Calculated properties

## trigonal Mg4CdZnO6 (space group #164)
PET-OMat-S (machine-learned potential) results
unit cell volume: 124.7 Å³
number of atoms in the cell: 12

## Zr4N3 (space group I4/mmm)
r2SCAN meta-GGA results
cell volume: 193.9 Å³
number of atoms in the cell: 14

## cubic UPt4Sn (space group #216)
r2SCAN meta-GGA results
unit cell volume: 442.3 Å³
number of atoms in the cell: 24

## trigonal BiAlIrO6 (space group #149)
HSE06 hybrid DFT results
unit cell volume: 109.1 Å³
number of atoms in the cell: 9

## tetragonal BaCaHf2O6 (space group #105)
DFT (PBEsol) results
unit cell volume: 541.2 Å³
number of formula units Z: 4

## tetragonal Ca5OSe4 (space group #119)
r2SCAN meta-GGA results
unit cell volume (20 atoms): 593.7 Å³

## cubic Ag3Ga (space group #221)
r2SCAN meta-GGA results
volume of the unit cell: 67.75 Å³
number of formula units Z: 1

## Ba3ReO6 (space group I4/m)
MACE-MPA-0 (machine-learned potential) results
volume of the conventional unit cell (20 atoms): 348.3 Å³

## Ta2Fe3Co (space group P63/mmc)
DFT (PBEsol) results
volume of the conventional unit cell (Z = 2): 148.4 Å³

## La2O2ICl (space group P4mm)
r2SCAN meta-GGA results
unit cell volume: 139.6 Å³
number of formula units Z: 1

## orthorhombic HfZr2NbO8 (space group #35)
DFT (PBEsol) results
unit-cell volume (24 atoms): 297.4 Å³

## orthorhombic BiGaS3 (space group #54)
r2SCAN+rVV10 results
volume of the unit cell (20 atoms): 485.2 Å³

## HMnOBr (space group Cmc21)
DFT (PBEsol) results
unit-cell volume: 225.2 Å³
number of formula units Z: 4
volume per atom: 14.08 Å³

## rutile hafnium(IV) oxide
DFT (PBEsol) results
volume of the unit cell (Z = 2): 74.02 Å³
volume per atom: 12.34 Å³

## monoclinic niobium(IV) oxide (NbO2) (space group #12)
MACE-MPA-0 (machine-learned potential) results
volume of the conventional unit cell (Z = 8): 337.1 Å³
volume per atom: 14.04 Å³

## tetragonal Ba2TaO4 (space group #139)
r2SCAN meta-GGA results
unit cell volume (14 atoms): 224.1 Å³
volume per atom: 16.01 Å³